Task: estimate the PBEsol+DMFT at 600 K with a fixed double counting, paramagnetic result for Co3MnNb2 (space group P63/mmc, #194).
Answer: DMFT-calculated electronic gap of the paramagnet 0.0 eV, m*/m_DFT from DMFT 1.84, DMFT electronic specific heat coefficient per formula unit 58.2 mJ/(mol K²), largest DMFT instantaneous on-site magnetic moment (z component) 2.49 μ_B and largest PM-state long-lived site magnetic moment along one axis calculated with DMFT 1.50 μ_B